Calculated properties

Formula  Symmetry  System  Theory  Remark  ΔHf [eV per atom]
orthorhombic Sr2InGaO5  Pnma  -  DFT-r2SCAN  -  -2.50
tetragonal AgZnAuSiTe4  I-4  -  DFT-r2SCAN  -  -0.19
cubic Co8IrS8  Fm-3m  -  DFT-r2SCAN  -  -0.45
orthorhombic BaGa2Al  Pnma  -  DFT-r2SCAN  -  -0.46
CaMnB4  Cmmm  -  DFT-r2SCAN  -  -0.43
monoclinic Nb2RhSe6  C2/m  -  r2SCAN+rVV10  -  -0.79
monoclinic CuAlSTe  Cc  -  GAM  -  -0.16
tetragonal Hf3Pt2Au  P4/mmm  -  DFT (LDA)  doubtful: it includes the strain energy of another functional's geometry  -0.79
rhombohedral V2AuC  R3m  -  PET-OMAD-S (machine-learned potential)  -  -0.45
orthorhombic ScGeTe4  Cmc2_1  -  HSE06+D3  -  -0.59
tetragonal Pd2Ni  I4/mmm  FM  RPA@PBEsol  doubtful: it includes the strain energy of another functional's geometry  -0.03
orthorhombic Nb2BeGe  Amm2  -  DFT-r2SCAN  -  -0.49
orthorhombic Y3Ir  Pnma  -  optPBE-vdW  doubtful: it includes the strain energy of another functional's geometry  -0.62
tetragonal LaPdNiP2  I-4m2  -  DFT (LDA)  -  -1.05
orthorhombic Mo2O3(PO4)2  Fmm2  -  r2SCAN+U  -  -2.13
trigonal VCrC  P3m1  -  DFT-PBEsol  -  -0.36
Pb5SnTe6  C2/m  -  N12  -  -0.31
orthorhombic Co2O  Pnnm  -  DFT-PBEsol  doubtful  -0.16
triclinic Ca3MgFe2(CO3)6  P-1  -  r2SCAN+U  -  -2.18
BiGe4Te5  R-3m  -  DFT-r2SCAN  -  0.01
cubic ScAgZn2  Fm-3m  -  MS0  -  -0.34
monoclinic AgCa2Br5  C2/c  -  PET-OMat-S (machine-learned potential)  -  -1.70
tetragonal BaGeP2  I-42d  -  DFT-PBEsol  -  -0.60
hexagonal Zr3SnN2  P6_3/mmc  -  DFT-r2SCAN  -  -1.46